First-principles data

Calculations on the zirconium titanium tin oxide ZrTi15Sn8O48 [C2] with r²SCANh yield a volume of the conventional unit cell of 1548 Å³, a number of formula units Z of 2 and a volume per atom of 10.75 Å³.